Calculated properties

According to DFT (r2SCAN), Mg2Pd4ScY (R-3m) has an imaginary part of the dielectric constant due to interband transitions at 3 eV of 6.4 and an imaginary part of the dielectric constant due to interband transitions at 5 eV of 6.9.

According to DFT (r2SCAN), Ti3BBi (Cmcm) has an imaginary part of the dielectric constant due to interband transitions at 0.5 eV of 37, an imaginary part of the dielectric constant due to interband transitions at 0.75 eV of 26, an imaginary part of the dielectric constant due to interband transitions at 1 eV of 25, an imaginary part of the dielectric constant due to interband transitions at 1.25 eV of 23, an imaginary part of the dielectric constant due to interband transitions at 1.5 eV of 22 and an imaginary part of the dielectric constant due to interband transitions at 2 eV of 19.